Simulation summary

Calculations on alpha-Sr2Cu(BO3)2 with r2SCAN yield an electrons per atom (filled shells, Cu 3d) of 9.2, a band centre from the valence band top (filled shells, Cu 3d) of -2.47 eV, an electrons per atom (filled shells, B 2p) of 1.0, a band centre from the valence band top (filled shells, B 2p) of -5.12 eV, an electrons per atom (filled shells, O 2p) of 5.1 and a band centre from the valence band top (filled shells, O 2p) of -3.48 eV.
With r²SCAN+rVV10, we obtain for C14H6BiClN2O4 (P-1) an electrons per atom (filled shells, Cl 3p) of 5.5 and a band centre from the valence band top (filled shells, Cl 3p) of -1.50 eV.
Calculations on Yb6RuO12 (R-3) with r2SCAN yield an electrons per atom (filled shells, Yb 5d) of 1.2, a band centre from the Fermi level (filled shells, Yb 5d) of -3.11 eV, an electrons per atom (filled shells, Yb 4f) of 13, a band centre from the Fermi level (filled shells, Yb 4f) of -1.57 eV, an electrons per atom (filled shells, Ru 4d) of 5.5 and a band centre from the Fermi level (filled shells, Ru 4d) of -3.98 eV.
Calculations on Y2NiTiO6 (#146) with r²SCAN+U yield an electrons per atom (filled shells, Y 4d) of 1.2, a band centre from the valence band top (filled shells, Y 4d) of -2.98 eV, an electrons per atom (filled shells, Ni 3d) of 8.2, a band centre from the valence band top (filled shells, Ni 3d) of -2.37 eV, an electrons per atom (filled shells, Ti 3d) of 1.9 and a band centre from the valence band top (filled shells, Ti 3d) of -3.28 eV.
Calculations on CoP4O11 (P21/c) with r²SCAN+U yield an electrons per atom (filled shells, Co 3d) of 7.1, a band centre from the valence band top (filled shells, Co 3d) of -2.04 eV, an electrons per atom (filled shells, P 3p) of 1.1, a band centre from the valence band top (filled shells, P 3p) of -6.87 eV, an electrons per atom (filled shells, O 2p) of 4.9 and a band centre from the valence band top (filled shells, O 2p) of -4.25 eV.
With r2SCAN, we obtain for Sc5Ga2Sn2 (#64) an electrons per atom (filled shells, Sn 5s) of 1.5, a band centre from the Fermi level (filled shells, Sn 5s) of -7.35 eV, an electrons per atom (filled shells, Sn 5p) of 3.2 and a band centre from the Fermi level (filled shells, Sn 5p) of -2.01 eV.
Calculations on MgAgAu14 (#123) with r2SCAN yield an electrons per atom (filled shells, Ag 4d) of 9.9, a band centre from the Fermi level (filled shells, Ag 4d) of -4.59 eV, an electrons per atom (filled shells, Au 5d) of 9.8 and a band centre from the Fermi level (filled shells, Au 5d) of -4.41 eV.
With r2SCAN, we obtain for AgPdAs2O7 (C2) an electrons per atom (filled shells, As 4p) of 1.2, a band centre from the valence band top (filled shells, As 4p) of -6.21 eV, an electrons per atom (filled shells, O 2p) of 4.9 and a band centre from the valence band top (filled shells, O 2p) of -4.10 eV.
With r2SCAN, we obtain for ThCr4Al8 (I4/mmm) an electrons per atom (filled shells, Th 6d) of 3.1, a band centre from the Fermi level (filled shells, Th 6d) of -2.82 eV, an electrons per atom (filled shells, Th 5f) of 0.5, a band centre from the Fermi level (filled shells, Th 5f) of -1.79 eV, an electrons per atom (filled shells, Cr 3d) of 5.1 and a band centre from the Fermi level (filled shells, Cr 3d) of -2.53 eV.
With r²SCAN+rVV10, we obtain for C6H4F2O (#19) an electrons per atom (filled shells, F 2p) of 5.3 and a band centre from the valence band top (filled shells, F 2p) of -5.91 eV.
Calculations on CaMn4O8 (R-3m) with r²SCAN+U yield an electrons per atom (filled shells, Mn 3d) of 4.9, a band centre from the Fermi level (filled shells, Mn 3d) of -5.19 eV, an electrons per atom (filled shells, O 2p) of 5.0 and a band centre from the Fermi level (filled shells, O 2p) of -4.87 eV.
Calculations on SrCaAs2 (#189) with r²SCAN+rVV10 yield an electrons per atom (filled shells, As 4s) of 1.7, a band centre from the valence band top (filled shells, As 4s) of -10.27 eV, an electrons per atom (filled shells, As 4p) of 4.5 and a band centre from the valence band top (filled shells, As 4p) of -2.16 eV.
Calculations on C14H8N2O2 (#14) with r²SCAN+rVV10 yield an electrons per atom (filled shells, C 2p) of 2.6, a band centre from the valence band top (filled shells, C 2p) of -4.83 eV, an electrons per atom (filled shells, H 1s) of 0.7, a band centre from the valence band top (filled shells, H 1s) of -5.64 eV, an electrons per atom (filled shells, O 2p) of 4.2 and a band centre from the valence band top (filled shells, O 2p) of -5.92 eV.
With r2SCAN, we obtain for Ti3Nb3Ir2 (#155) an electrons per atom (filled shells, Ti 3d) of 2.9, a band centre from the Fermi level (filled shells, Ti 3d) of -1.53 eV, an electrons per atom (filled shells, Nb 4d) of 4.3, a band centre from the Fermi level (filled shells, Nb 4d) of -2.07 eV, an electrons per atom (filled shells, Ir 5d) of 7.8 and a band centre from the Fermi level (filled shells, Ir 5d) of -3.32 eV.
With r2SCAN, we obtain for Ti2RuPdSb2 (#122) an electrons per atom (filled shells, Sb 5s) of 1.5, a band centre from the valence band top (filled shells, Sb 5s) of -10.01 eV, an electrons per atom (filled shells, Sb 5p) of 3.7 and a band centre from the valence band top (filled shells, Sb 5p) of -3.41 eV.
Calculations on Ba2Pd2Zn3 (#12) with r2SCAN yield an electrons per atom (filled shells, Ba 5p) of 6.0, a band centre from the Fermi level (filled shells, Ba 5p) of -14.06 eV, an electrons per atom (filled shells, Pd 4d) of 9.6, a band centre from the Fermi level (filled shells, Pd 4d) of -3.02 eV, an electrons per atom (filled shells, Zn 3d) of 10 and a band centre from the Fermi level (filled shells, Zn 3d) of -7.28 eV.